First-principles data

## Heusler MnFe2Si, vanadium-for-iron substitution, 1 out of 16
DFT (PBEsol) results
remark: doubtful
density of states within about 0.4 eV of the Fermi level: 0.796 states/eV per atom
spin polarisation near the Fermi level: 73.61 %
net spin moment of the cell: 21.04 μB
largest spin moment on one atom: 2.381 μB

## monoclinic K2H2Se in C2/c, no. 15
DFT (PBEsol) results
bulk modulus: 18 GPa

## Cu2In2Te3S in C2, Cu vacancy
DD-RSH-CAM results
transition level above valence band (0/-1): 0.03 eV
transition level below conduction band (0/-1): 1.21 eV

## orthorhombic ScAmO3 in Pnma, no. 62
HSE06 hybrid DFT results
calculated least direct gap: 2.87 eV

## tetragonal La2RuPdN in P4/mmm, no. 123, Ru-99 Moessbauer spectrometry
r2SCAN meta-GGA results
isomer shift against Ru metal (Ru): 0.04 mm/s
quadrupole coupling (Ru): -1.64 mm/s
field gradient Vzz (Ru): -21.1 ×10²¹ V/m²
field gradient's asymmetry (Ru): 0.00

## tetragonal V5Si3
r2SCAN meta-GGA results
states at the Fermi level: 0.51 per eV per atom

## trigonal AgScTe2 in P-3m1, no. 164, n-type carriers
HSE06 with spin–orbit coupling results
Seebeck coefficient at 600 K (doping 1e+18 per cm³): -493 μV/K
Seebeck coefficient at 600 K (doping 1e+19 per cm³): -452 μV/K
Seebeck coefficient at 600 K (doping 1e+20 per cm³): -262 μV/K
Seebeck coefficient at 600 K (doping 1e+21 per cm³): -107 μV/K

## tetragonal ZrO2 (100) on tetragonal InGaAs2 (100) [zincblende (110)]
r2SCAN+rVV10 results
work of separation: 0.75 J/m²
shortest distance across: 1.82 Å
interface dipole: -1.41 eV

## triclinic C2F6O3 in P-1, no. 2, at a pressure of 6 GPa
rVV10 results
lowest optical phonon at the zone centre (negative if imaginary): 63.55 cm⁻¹

## Bi2Sb2Te3Se3 in R3m
r2SCAN and r2SCAN+rVV10 results
static permittivity: 80.0

## rhombohedral CuCN2 in R-3m, no. 166
r2SCAN meta-GGA results
density of states within about 0.2 eV of the Fermi level: 0.483 states/eV per atom
mean Fermi velocity: 3.927 10⁵ m/s

## monoclinic Ba2CuZn2 in C2/m, no. 12
r2SCAN meta-GGA results
absorption of a small sphere in water (400 to 700 nm): 37 μm²/μm³
absorption of a small sphere in water (700 to 1350 nm): 5.3 μm²/μm³

## monoclinic Pb3Ti2SnO9 in Cm, no. 8
r2SCAN meta-GGA results
lattice constant a: 9.978 Å
lattice constant b: 5.629 Å
lattice constant c: 6.944 Å
density: 8.348 g/cm³
mean distance to the nearest neighbour: 2.032 Å
β of the conventional cell: 91.19 °

## rhombohedral MgSnTe2 in R-3m, no. 166
r2SCAN+rVV10 results
elastic constant (C11): 82.3 GPa
elastic constant (C12): 29.0 GPa
elastic constant (C13): 35.2 GPa
elastic constant (C33): 75.1 GPa
elastic constant (C44): 33.3 GPa
elastic constant (C14): 9.2 GPa

## triclinic Y(HSO4)3·H2O in P-1, no. 2
r2SCAN meta-GGA results
elastic constant (C44): 18.4 GPa
elastic constant (C55): 26.6 GPa
elastic constant (C66): 21.7 GPa
elastic constant (C14): -0.2 GPa
elastic constant (C15): 11.7 GPa
elastic constant (C16): -5.5 GPa

## tetragonal Ca4Sb2O (001) on cubic BaSnO3 (100)
r2SCAN+rVV10 results
work of separation: 1.52 J/m²
shortest distance across: 2.35 Å
interface dipole: 0.736 eV

## orthorhombic RuNi5 in Pmmn, no. 59, (001) slab, 10.0 Å thin film
r2SCAN meta-GGA results
surface energy: 2.56 J/m2

## a-SiO2-MgO (29 mol% MgO, balance SiO2)
r2SCAN meta-GGA results
remark: a learned potential made the glass
static dielectric constant: 5.496

## distorted perovskite SrHfS3, S_i center, Δμ at the growth limit of lowest defect ΔH_f
r2SCAN with HSE06 band edges results
remark: further charges may be stable
formation energy with Fermi level in mid gap: 1.25 eV

## Cu2PdO3 in P42/mmc
r2SCAN+U results
net moment: 0.00 μB/atom

## monoclinic Al2Si2O7 in C2/c, no. 15
r2SCAN+rVV10 results
electrons' distance to the next band at their edge: 2.60 eV
holes' least distance to the next band, among the states near their edge: 0.00 eV
hole mass in the lightest direction: 2.64 mₑ
hole mass in the heaviest direction: 7.76 mₑ
distance from the holes' edge to the other spin's: 0.00 eV
holes' distance to the next band at their edge: 0.23 eV

## rhombohedral Sn3Te4 in R-3m, no. 166
r2SCAN+rVV10 results
shear modulus: 10 GPa
Young's modulus: 27 GPa

## In0.5Ga0.5P/In0.125Al0.4375Ga0.4375P on GaAs(001)
HSE06 with spin–orbit coupling results
electron barrier from the first layer into the second: -0.157 eV
hole barrier from the first layer into the second: 0.106 eV
calculated first layer's gap: 1.94 eV
calculated second layer's gap: 1.89 eV

## hexagonal NbN (10-11) on orthorhombic TiGe2 (111)
r2SCAN+rVV10 results
work of separation: 2.88 J/m²
shortest distance across: 2.02 Å
contact potential: -1.11 eV

## monoclinic AgO in P21/c, no. 14
HSE06 with spin–orbit coupling results
undoped conductivity over relaxation time (best conducting, 600 K): 0.011 ×10¹⁸ per Ω m s
undoped conductivity over relaxation time (best conducting, 900 K): 0.30 ×10¹⁸ per Ω m s
undoped conductivity over relaxation time (second, 600 K): 0.0046 ×10¹⁸ per Ω m s
undoped conductivity over relaxation time (second, 900 K): 0.12 ×10¹⁸ per Ω m s
undoped conductivity over relaxation time (third, 600 K): 0.0033 ×10¹⁸ per Ω m s
undoped conductivity over relaxation time (third, 900 K): 0.085 ×10¹⁸ per Ω m s

## Ba2ThPuS6 in P21/c
r2SCAN+rVV10 results
nearest neighbours (Pu–S): 2.66 Å
nearest neighbours (Th–S): 2.75 Å
nearest neighbours (Ba–S): 3.15 Å

## Y3Ni2IrIn3 in P-62m
r2SCAN meta-GGA results
interband ε2 (0.5 eV): 71
interband ε2 (0.75 eV): 47
interband ε2 (1 eV): 29
interband ε2 (1.25 eV): 21
interband ε2 (1.5 eV): 17
interband ε2 (2 eV): 15

## orthorhombic Pd2GaBi in Pmmn, no. 59
HSE06 hybrid DFT results
calculated band gap: 0.00 eV

## rhombohedral Rb3CeBi3S8 in R-3m, no. 166
r2SCAN+rVV10 results
mean Bader basin volume (Rb): 28.2 Å³
mean Bader basin volume (Ce): 18.5 Å³
mean Bader basin volume (Bi): 22.2 Å³
mean Bader basin volume (S): 32.8 Å³

## hexagonal Pt2ZrGa in P63/mmc, no. 194
r2SCAN meta-GGA results
mean Bader charge (Pt): -1.26 e
mean Bader charge (Zr): 1.91 e
mean Bader charge (Ga): 0.60 e

## orthorhombic Cu3VTe2Se2 in Cmm2, no. 35
r2SCAN+rVV10 results
density: 5.89 g/cm³
energy above competing phases: 2 meV/atom
cohesive energy: 3.88 eV/atom

## monoclinic In2Mo2O7(SeO3)2·H2O in C2/c, no. 15
r2SCAN meta-GGA results
field gradient Vzz (Se): -35.5 ×10²¹ V/m²
field gradient's asymmetry (Se): 0.04